DFT results

| Compound | Space group | System | Theory | Remark | Result |
|---|---|---|---|---|---|
| CoNiZnGe | F4̄3m | - | DFT (r2SCAN) | - | density of states within about 0.2 eV of the Fermi level 0.261 states/eV per atom; mean Fermi velocity 7.783 10⁵ m/s; spin polarisation near the Fermi level 17.49 %; largest spin moment on one atom 1.249 μB |
| hexagonal FeGe | P6/mmm | - | DFT (r2SCAN) | - | formation energy 0.01 eV/atom |
| V₂Fe₄BeSi | P4/mmm | (113) surface plane, ISPIN = 1 | DFT (r2SCAN) | - | surface energy 3.63 J/m2 |
| GdPtAs | P6₃/mmc | - | DFT (r2SCAN) | - | sizes of spin moments (with spin-orbit coupling, Gd) 7.02 μB; net spin moment (with spin-orbit coupling) 7.05 μB per formula unit |
| Ga₂TiO₄Se | Pbcm | - | r²SCAN+U+rVV10 | - | calculated band gap 1.50 eV |
| pyrochlore Yb₂Ge₂O₇ | - | (110) surface plane, outermost layer half a layer of YbGe, subsurface 2 O | DFT (r2SCAN) | - | outer atoms move out from slab middle (Yb) -0.04 Å; outer atoms move out from slab middle (Ge) -0.54 Å |
| triple perovskite Ba₃NiNb₂O₉ | - | (0001) surface plane, outermost layer half a layer of Ni, subsurface BaO₃, from the bulk band edges | r²SCAN+U | - | surface ionization energy 4.63 eV |
| LiBi | Fm-3m | - | Meep, on r²SCAN+rVV10 | - | wire-grid extinction ratio at 193 nm 9.8 dB; wire-grid transmittance at 193 nm 24 % |
| Ti₃GaB | Cmcm | - | PET-OMAD-S (machine-learned potential) | - | elastic Debye temperature 524.0 K |
| 1T-TiS2 | P-3m1 | interstitial Ti | hybrid DFT (HSE06) | further charges may be stable | transition level above valence band (+4/+3) 0.59 eV; transition level below conduction band (+4/+3) 0.04 eV; transition level above valence band (+3/+2) 0.60 eV; transition level below conduction band (+3/+2) 0.02 eV; transition level above valence band (+2/+1) 0.62 eV; transition level below conduction band (+2/+1) 0.00 eV |
| NiGaW₂O₈ | Pc | - | r²SCAN+U | - | bulk modulus 198 GPa |
| Cu2CdGeSe2S2 | Fmm2 | - | DFT (r2SCAN) | - | field gradient Vzz (Ge) 0.73 ×10²¹ V/m²; field gradient's asymmetry (Ge) 0.49; quadrupole coupling size (Ge) 3.45 MHz; highest NQR line (Ge) 0.564 MHz; field gradient Vzz (Se) 28.3 ×10²¹ V/m²; field gradient's asymmetry (Se) 0.40 |